Simulation summary

Mn₂Si [I4/mmm] by r2SCAN → volume of the conventional unit cell (6 atoms) 71.88 Å³, volume per atom 11.98 Å³
AsCa₂CdP [Cmc2₁] by r2SCAN+rVV10 → volume of the conventional unit cell 486.8 Å³, number of formula units Z 4, volume per atom 24.34 Å³
HfO₈SiTiZr [I4̄] by PBEsol → volume of the conventional unit cell (Z = 2) 244.2 Å³, volume per atom 10.17 Å³
As₄CdSi₂Zn [I4̄] by r2SCAN → volume of the conventional unit cell 363.2 Å³, number of formula units Z 2
GaLaNiSi [Cmcm] by MACE-MPA-0 (machine-learned potential) → volume of the conventional unit cell 306.2 Å³, number of atoms in the cell 16
hcp zirconium by r2SCAN → volume of the conventional unit cell (2 atoms) 47.00 Å³, volume per atom 23.50 Å³
Pr4O4(PO4)Cl [Pmn21] by r2SCAN+rVV10 → volume of the conventional unit cell 444.1 Å³, number of formula units Z 2, volume per atom 15.86 Å³
orthorhombic CuGeO3 [Pmma] by HSE06+D3 → volume of the conventional unit cell 117.8 Å³, number of formula units Z 2